Computed values

K3ThU2O9 (space group P3m1) by DFT-HSE06 -> sizes of the largest moments within atomic spheres (U) 0.87 μB
Ba4CaCu2Fe4F28 (space group C2) by DFT-HSE06 -> sizes of the largest moments within atomic spheres (Fe) 4.08 μB, sizes of the largest moments within atomic spheres (F) 0.14 μB
Fe10O11F9 (space group Pm) by DFT-HSE06 -> sizes of the largest moments within atomic spheres (Fe) 3.96 μB, sizes of the largest moments within atomic spheres (O) 0.14 μB
C4H8CoO7 (space group P-1) by DFT-HSE06 -> sizes of the largest moments within atomic spheres (Co) 2.64 μB